TiSi₃VC₅ (P3m1) was studied in r2SCAN, where its volume of the conventional unit cell (10 atoms) equals 110.9 Å³. C₁₀H₁₀Br₄N₂Pt (C2/m) was studied in HSE06+D3, where its volume of the conventional unit cell (54 atoms) equals 692.5 Å³ and its volume per atom equals 12.82 Å³. Within r²SCAN+D4, Sb₂OCl₈ (C2/m) is found to have a volume of the conventional unit cell of 1253 Å³ and a number of formula units Z of 4. Ti2PtNiAl2 (P-6m2) was studied in LDA, where its volume of the conventional unit cell (Z = 1) equals 83.45 Å³. NaAcPb₂Se₄ (I4/mmm) was studied in SevenNet-l3i5 (machine-learned potential), where its volume of the conventional unit cell (16 atoms) equals 482.1 Å³. K₂Pd₃Se₄ (Fmmm) was studied in r²SCAN+D3(BJ), where its volume of the conventional unit cell (Z = 4) equals 892.4 Å³. SbTaO₄ (Cmmm) was studied in PBEsol, where its volume of the conventional unit cell (12 atoms) equals 161.4 Å³. Within SCAN+rVV10, PrCrO₃ (praseodymium orthochromite) (R-3c) is found to have a volume of the conventional unit cell (hexagonal axes) of 342.3 Å³ and a number of formula units Z of 6. Within mBEEF, CuPt-ordered GaAlAs2 (R3m) is found to have a volume of the conventional unit cell (hexagonal axes) of 274.2 Å³ and a number of atoms in the cell of 12. ZrCu2Si2 (I4/mmm) was studied in r2SCAN, where its volume of the conventional unit cell equals 142.5 Å³, its number of formula units Z equals 2 and its volume per atom equals 14.25 Å³. Within HSEsol, NaBiTe2 (I4/mcm) is found to have a volume of the conventional unit cell of 520.5 Å³, a number of atoms in the cell of 16 and a volume per atom of 32.53 Å³. α-niobium(IV) oxide was studied in B3LYP, where its volume of the conventional unit cell equals 1148 Å³ and its number of atoms in the cell equals 96. LiSbSe₂ (Cm) was studied in r2SCAN, where its volume of the conventional unit cell (8 atoms) equals 194.7 Å³. Within r²SCAN+U+rVV10, MgNiCo5O12 (P1) is found to have a volume of the conventional unit cell (19 atoms) of 185.4 Å³. rhombohedral Sb (R-3m) was studied in r2SCAN, where its volume of the conventional unit cell (hexagonal axes, 6 atoms) equals 189.6 Å³. YTi₂N₃ (P-3m1) was studied in HISS, where its volume of the conventional unit cell equals 63.95 Å³ and its number of atoms in the cell equals 6.